Simulation summary

Formula; Space group; System; Functional; Result
V₄C₃; R3̄m; (101̄1) surface plane, 7.5 Å slab; DFT-r2SCAN; specific surface energy 3.6 J/m²
Th2Fe17; R-3m; -; DFT-r2SCAN; "Th 6d partial density of states at the Fermi level per eV per Th atom 0.44; Th 5f partial density of states at the Fermi level per eV per Th atom 0.23; Fe 3d partial density of states at the Fermi level per eV per Fe atom 0.47"
Mg₂BaLi₂Ge₂; R3̄m; -; r2SCAN+rVV10; formation energy from the elements -0.5 eV atom⁻¹
Pb₄MgSe₅; R3̄m; -; MACE-MPA-0 (machine-learned potential); "elastic stiffness coefficient c44 32.26 GPa; Poisson's ratio from the Hill-averaged bulk and shear moduli 0.300; polycrystalline longitudinal elastic wave velocity vl 3.212 km s⁻¹; polycrystalline transverse sound velocity 1.716 km s⁻¹; Debye temperature from elastic wave velocities 187.3 K"